DD-RSH-CAM predicts that N on O's site in Ba2TmNbO6 [Fm-3m] (remark: 4f levels left out) has a triple donor level (+3/+2) above E_v of 1.70 eV, a triple donor level (+3/+2) below E_c of 3.92 eV, an acceptor level (0/-1) above E_v of 2.55 eV and an acceptor level (0/-1) below E_c of 3.07 eV.